Simulation summary

r²SCAN gives Cr2InB2 (space group #65) (+4.5% [010] uniaxial strain, lateral dimensions fixed) a wavenumber of the lowest-lying optical phonon at the Brillouin zone centre (negative if imaginary) of 93.06 cm^-1.
SevenNet-0 (machine-learned potential) gives CuAl2-type FeGe2 (biaxial ε∥ = +2.4%, (110) plane) a wavenumber of the lowest-lying optical phonon at the Brillouin zone centre (negative if imaginary) of -43.12 cm^-1.
HSE predicts that FeSb2 (space group I4/mcm) (remark: doubtful) has a wavenumber of the lowest-lying optical phonon at the Brillouin zone centre (negative if imaginary) of 34.51 cm^-1.
optB88-vdW predicts that TeCl3 (space group Cm) has a wavenumber of the lowest-lying optical phonon at the Brillouin zone centre (negative if imaginary) of 41.92 cm^-1.
GGA-PBEsol predicts that K2TlAsCl6 (space group #146) (biaxial ε∥ = +1.6%, (11-20) plane) has a wavenumber of the lowest-lying optical phonon at the Brillouin zone centre (negative if imaginary) of 44.00 cm^-1.
GGA-PBEsol gives rock-salt PbSe (space group Fm-3m) (+3.6% shear strain between [001] and [110]) a wavenumber of the lowest-lying optical phonon at the Brillouin zone centre (negative if imaginary) of 46.68 cm^-1.
HSE predicts that MgCaScIn (space group #216) has a wavenumber of the lowest-lying optical phonon at the Brillouin zone centre (negative if imaginary) of 125.3 cm^-1.
optPBE-vdW predicts that Pb2Sn2S3Se (space group #166) (-4.5% uniaxial deformation along [0001]) has a wavenumber of the lowest-lying optical phonon at the Brillouin zone centre (negative if imaginary) of -40.52 cm^-1.
rVV10 gives Sb2SeTe2 (space group #11) a wavenumber of the lowest-lying optical phonon at the Brillouin zone centre (negative if imaginary) of 36.69 cm^-1.
PET-OMat-S (machine-learned potential) gives CaCd2Ag2 (space group #139) a wavenumber of the lowest-lying optical phonon at the Brillouin zone centre (negative if imaginary) of 59.56 cm^-1.
rVV10 gives ZrSe2 (space group #166) a wavenumber of the lowest-lying optical phonon at the Brillouin zone centre (negative if imaginary) of 90.17 cm^-1.
PET-OMAD-S (machine-learned potential) predicts that InAl3Sb4 (space group #8) has a wavenumber of the lowest-lying optical phonon at the Brillouin zone centre (negative if imaginary) of 40.95 cm^-1.
PET-OMat-S (machine-learned potential) gives Ag2CuSiSSe3 (space group #8) a wavenumber of the lowest-lying optical phonon at the Brillouin zone centre (negative if imaginary) of 40.89 cm^-1.
r2SCAN+D3(BJ) predicts that SiBr4 (space group #121) (at a pressure of 2 GPa) has a wavenumber of the lowest-lying optical phonon at the Brillouin zone centre (negative if imaginary) of 62.75 cm^-1.
GGA-PBEsol gives Ga3AlPSb3 (space group #8) a wavenumber of the lowest-lying optical phonon at the Brillouin zone centre (negative if imaginary) of 45.34 cm^-1.
EAM (force field) predicts that Cu2Au2Ag (space group #15) (biaxial ε∥ = -0.75%, (001) plane) has a wavenumber of the lowest-lying optical phonon at the Brillouin zone centre (negative if imaginary) of 45.31 cm^-1.